First-principles data

## Al1 As1 Se1 Zn1 [Pmn2$_{1}$, No. 31]
HSE06 with spin-orbit coupling where it matters, averaged at 300 K, over all directions results
mean hole mass in HSE06: 0.48 mₑ